Computed values

Task: estimate the r2SCAN result for Ba4Lu6O13 (space group Iba2).
Answer: strongest infrared line 267 cm-1, strongest infrared line's intensity 1636 km/mol, total infrared intensity 16805 km/mol and highest polar longitudinal frequency 746 cm-1

Q: What does r2SCAN give for MgRuSn (space group P4/nmm)?
A: The unscreened plasma energy of free electrons is 2.57 eV, the least unscreened plasma energy over polarisations is 1.33 eV, the lowest plasmon is 16.59 eV, the sunlight absorbed by an opaque piece is 48 %, the daylight through a 10 nm film is 30 % and the width of hyperbolic range is 0.01 eV.

Q: What does r2SCAN give for trigonal Ba1 Bi1 O6 Sb1 (space group P-31c, No. 163)?
A: The formation energy is -1.8 eV per atom.

Task: estimate the r2SCAN result for Si on As's site next to a vacancy of B in cubic BAs (space group F-43m).
Answer: binding energy (positive if they attract) (Si_As(-1) + v_B(0) → Si_As–v_B(-1)) 0.30 eV and binding energy (positive if they attract) (Si_As(-1) + v_B(-1) → Si_As–v_B(-2)) 0.00 eV

Task: estimate the r2SCAN result for tetragonal Au1 Zn8 (space group I4/mmm, No. 139).
Answer: interband ε2 (0.5 eV) 187, interband ε2 (0.75 eV) 102, interband ε2 (1 eV) 63, interband ε2 (1.25 eV) 35, interband ε2 (1.5 eV) 21 and interband ε2 (2 eV) 10

Q: What does HSE06+D3(BJ) give for rhombohedral Bi2 Se6 Sr3 (space group R-3m, No. 166) (-1.5% uniaxial strain along [1-100])?
A: The computed smallest direct gap is 1.320 eV.

Q: What does r2SCAN give for Sc3CuSi3 (space group C2/m)?
A: The states at the Fermi level per eV per atom of its element (Sc 3d) is 0.75, the states at the Fermi level per eV per atom of its element (Cu 3d) is 0.091 and the states at the Fermi level per eV per atom of its element (Si 3p) is 0.14.

Q: What does r2SCAN give for monoclinic Hf1 Na3 Se6 V2 (space group C2/m, No. 12)?
A: The volume is 22 Å³ per atom.